Calculated properties

## GaTeCl (space group Pnnm), at 600 K
r²SCAN+rVV10 results
v_median of heat carriers along the axis of largest κ: 1.5 km/s
median τ of heat-carrying phonons along the κ_max direction: 4.3 ps